Formula & Symmetry & Method & Remark & Result \\
\hline
LaAg$_{2}$Zn$_{9}$ intermetallic & #166 & r²SCAN & - & states at the Fermi level per eV per atom of its element (La 5d) 0.69; states at the Fermi level per eV per atom of its element (La 4f) 0.075; states at the Fermi level per eV per atom of its element (Ag 4d) 0.043; states at the Fermi level per eV per atom of its element (Zn 3d) 0.006 \\
hexagonal WC(10-10) on top of orthorhombic InGaN$_{2}$(100) [wurtzite (11-20)] & - & r2SCAN+rVV10 & this method failed a lab check: work of separation & work of separation 2.55 J/m² \\